DFT results

Within LDA, MnFe2Au (Pmm2) (remark: not the ground state) is found to have a net moment of 8.72 μB/formula unit.
Within PBE+U, alpha-manganese sulphate is found to have a net moment of 0.00 μB/formula unit.